First-principles data

CeCoSi2 (space group Cmcm); r2SCAN; Si 3p orbital occupancy per atom 2.7; occupied Si 3p band centre relative to E_F -3.23 eV